Simulation summary

Task: estimate the MS-B86bl result for tetragonal NiPtAu8 (P4/m, #83).
Answer: cell volume V 161.8 Å³ and number of atoms in the cell 10

Task: estimate the r2SCAN result for trigonal AlAgMo2O8 (P-3m1, #164).
Answer: unit cell volume (Z = 1) 169.2 Å³